Au (001)/fluorite-structured SrF2 (111) stack by r2SCAN+rVV10 with HSE06 band edges → electron barrier 4.46 eV